Simulation summary

C14 ZrFe2 [P63/mmc]; r2SCAN; unit cell volume: 180.0 Å³; number of atoms in the cell: 12
T′-neodymium copper oxide [I4/mmm, #139]; r2SCAN; cell volume V (Z = 2): 191.4 Å³
NaLi$_{3}$C$_{4}$N$_{4}$ [Pm, #6]; PET-OMat-S+D3(BJ) (machine-learned potential); volume of the unit cell: 211.8 Å³; number of formula units Z: 1
Hf2TiRh [P4/mmm]; r2SCAN; unit-cell volume (4 atoms): 73.16 Å³
CaAl$_{2}$Se$_{4}$ [Cccm, #66]; HSEsol; volume of the conventional unit cell: 684.6 Å³; number of formula units Z: 4; volume per atom: 24.45 Å³
Sc$_{4}$Co$_{2}$Au [R$\bar{3}$m, #166]; r²SCAN+rVV10; volume of the unit cell (hexagonal axes, 21 atoms): 372.0 Å³
InAl$_{2}$N$_{3}$ [P6$_{3}$mc, #186]; r2SCAN; cell volume (12 atoms): 144.6 Å³; volume per atom: 12.05 Å³
Ti$_{4}$IrAg [P4/mmm, #123]; r²SCAN+SOC; unit cell volume (6 atoms): 97.72 Å³
In$_{4}$GaAl$_{3}$Sb$_{8}$ [P$\bar{4}$m2, #115]; BLYP; cell volume: 565.2 Å³; number of formula units Z: 1
Mg$_{2}$GeSiN$_{4}$ [Pc, #7]; r²SCAN+rVV10; unit cell volume: 177.6 Å³; number of formula units Z: 2
Fe$_{2}$Co$_{3}$Ni$_{3}$ [P$\bar{4}$m2, #115]; PBE; unit-cell volume (Z = 1): 88.94 Å³
Ba$_{3}$Al$_{2}$TiO$_{4}$(BO$_{3}$)$_{2}$F$_{2}$ [Amm2, #38]; r2SCAN; cell volume (40 atoms): 491.6 Å³; volume per atom: 12.29 Å³
Rb$_{4}$Sb$_{3}$Br$_{3}$ [Cm, #8]; PBE; volume of the unit cell (Z = 2): 863.5 Å³
Ta$_{4}$Cr [R$\bar{3}$m, #166]; PBEsol; unit cell volume (hexagonal axes, 15 atoms): 245.8 Å³
Fe$_{5}$Al$_{8}$ [I$\bar{4}$3m, #217]; r2SCAN; conventional cell volume (52 atoms): 683.8 Å³; volume per atom: 13.15 Å³
ZrAgZn$_{2}$ [Cmcm, #63]; HSE06; volume of the unit cell: 278.1 Å³; number of atoms in the cell: 16
SrScRhS$_{4}$ [P2$_{1}$/m, #11]; r2SCAN; unit-cell volume: 633.1 Å³; number of atoms in the cell: 28
Zr$_{2}$MoMg [P4/mmm, #123]; mBEEF; conventional cell volume (4 atoms): 81.12 Å³
W3Mo2S7Se3 [Cm]; rVV10; cell volume V (30 atoms): 582.3 Å³
fangite (Tl$_{3}$AsS$_{4}$); revPBE+D3 (remark: D3 may have made this false); unit cell volume: 1050 Å³; number of atoms in the cell: 32
AuBi [Fddd]; PET-MAD-S 1.6 (machine-learned potential); unit-cell volume (32 atoms): 794.2 Å³
CsAuSe$_{3}$ [C2/c, #15]; vdW-DF3-opt2; cell volume V: 611.4 Å³; number of atoms in the cell: 20
MgLaAu2Zn2 [C2/m]; SevenNet-l3i5 (machine-learned potential); cell volume V: 253.2 Å³; number of atoms in the cell: 12
Au5In2Ge [P1]; r2SCAN; unit cell volume (8 atoms): 157.9 Å³; volume per atom: 19.74 Å³